Simulation summary

Task: estimate the r²SCAN result for TiNi3Ga2 (#164).
Answer: distance between the nearest nickel and gallium atoms 2.46 Å and distance between the nearest titanium and nickel atoms 2.51 Å

Task: estimate the r²SCAN+rVV10 with HSE06 band edges result for a film of cubic KBr(100) on tetragonal InGaSb2(100) [zincblende (110)].
Answer: valence band discontinuity ΔE_v (positive if higher in KBr) -3.00 eV and conduction band discontinuity ΔE_c (positive if higher in KBr) 2.40 eV

Task: estimate the GGA-PBEsol result for PdPtNiGa (P4/nmm).
Answer: crystal density 13.34 g/cm3, ⟨d_NN⟩ 2.610 Å, cell parameter a 3.939 Å, lattice parameter c 6.902 Å and mean distance d_avg of the 12 nearest atoms from the Pd site 2.668 Å

Task: estimate the r²SCAN with HSE06 band edges result for lanthanum-site magnesium (Mg_La) in tetragonal lanthanum oxide fluoride (remark: further charges may be stable).
Answer: number of unpaired electrons in the 0 charge state 1 and number of unpaired electrons in the -1 charge state 0.00

Task: estimate the HSE result for cobalt at an interstitial site (Co_i) in amorphous TiO2 (arithmetic mean over sites) (remark: this method failed its lab check; a learned potential made the glass).
Answer: (3+/2+) triple donor level above the valence band 1.41 eV, (3+/2+) triple donor level below the conduction band 2.83 eV, (2+/+) double donor level above the valence band 3.55 eV and (2+/+) double donor level below the conduction band 0.70 eV

Q: What does r²SCAN+rVV10 give for Ba2Sb4SiS10 (P42/mbc)?
A: The electron band mass is 0.50 m0.

Q: What does r²SCANh give for rock-salt CaS (Fm-3m)?
A: The enthalpy of formation is -2.5 eV per atom.
When it is measured, the formation enthalpy is -2.5 eV/atom (cubic).

Q: What does r²SCAN+U give for MnNbVO6 (Cm)?
A: The E_hull is 36 meV atom⁻¹ and the crystal density is 4.55 g/cm3.

Q: What does r²SCAN give for CaIn2TiO6 (Pca21)?
A: The atomic volume is 12 A^3/atom.

Task: estimate the r²SCAN+rVV10 result for SrTiSb2 (#166).
Answer: shear modulus of elasticity 30.6 GPa, E-modulus 77.9 GPa, Poisson's ratio ν 0.28, crystal density 5.62 g/cm3, bulk modulus (K) 57.6 GPa and universal anisotropy 2.3

Task: estimate the r²SCAN+rVV10 result for Ba2Cu3AgSb4 (#115).
Answer: Im ε_inter at ħω = 3 eV 16 and Im ε_inter at ħω = 5 eV 7.4

Q: What does r²SCAN give for V2Pd3(101) surface (#139) (top layer half a layer of Pd, then Pd and V)?
A: The V magnetic moment (topmost sites, within atomic spheres) is 2.02 μ_B.

Task: estimate the HISS result for LiPoO2Br(001) surface (#11) (21.5 Å thick film).
Answer: surface EA 3.7 eV

Q: What does r²SCAN+rVV10 give for C10H8Br2CdCl2N2 (#14)?
A: The m_h* (5° from a) is 1.8 m0, the m_h at 5° to the (001) plane normal is 8.1 m0 and the hole effective mass along [010] is 18 m0.

Task: estimate the r²SCAN shifted to the HSE06 gap result for Gd6UO12 (#148).
Answer: static index of refraction (electronic only) 2.01, optical permittivity ε_opt 4.05, refractive index n (λ = 589 nm) 2.05, long-wavelength Δn 0.046, Δn at 589 nm 0.049 and reciprocal dispersive power 36

Task: estimate the r²SCAN+rVV10 result for Sc5Te4 (I4/m).
Answer: distance between the nearest scandium and tellurium atoms 2.91 Å

Task: estimate the r²SCAN result for Hf3TaZn2 (#123).
Answer: DOS at E_F 0.72 per eV per atom

Q: What does r²SCAN give for CaC2-type strontium acetylide?
A: The principal EFG component V_zz at the Sr site is -6.15 ×10²¹ V/m², the η_Q(Sr) is 0.00, the unsigned quadrupole coupling constant (QCC) of Sr is 45.3 MHz, the highest Sr NQR frequency is 7.56 MHz, the principal EFG component V_zz at the C site is -7.14 ×10²¹ V/m² and the η_Q(C) is 0.00.

Q: What does MACE-MPA-0 (machine-learned potential) give for Pb7SnS8 (#225)?
A: The enthalpy of formation is -0.5 eV per atom.

Q: What does r²SCAN with HSE06 band edges give for interstitial Cu in CuBS2 (I-42d)?
A: The (+/−) transition level above the valence band is 2.18 eV and the (+/−) transition level below the conduction band is 0.59 eV.

Task: estimate the r²SCAN+rVV10 result for BaAu2SiTe4 (#23).
Answer: C11 73.2 GPa, C12 29.8 GPa, C13 17.4 GPa, C22 30.5 GPa, C23 20.7 GPa and C33 34.3 GPa

Q: What does r²SCAN give for MgPd5 (C2/m)?
A: The average imaginary part of the interband relative permittivity (800–2500 nm) is 41.

Task: estimate the r²SCAN shifted to the HSE06 gap result for BaSrYSbO6 (P222).
Answer: photon energy hν at the 1 per micron onset of direct absorption 6.16 eV, theoretical absorption onset relative to the band gap 0.56 eV, photon energy hν at the 10 per micron onset of direct absorption 6.63 eV, α_direct at λ = 589 nm 0.00 per μm and limiting efficiency of a 0.5-micrometre-thick solar cell based on the direct absorption spectrum 0.0 %

Q: What does HSE03 give for As (R-3m)?
A: The theoretical band gap is 0.0 eV.
In the lab, As (grey amorphous) shows a band gap of 1.2 eV (300 K).